Computed values

r2SCAN meta-GGA predicts that a (010) slab of terbium platinum silicide (TbPt₂Si) in Pnma (top layer Pt, then TbSi) has a Pt surface-atom displacement along the outward normal, referenced to the slab center of -0.20 Å.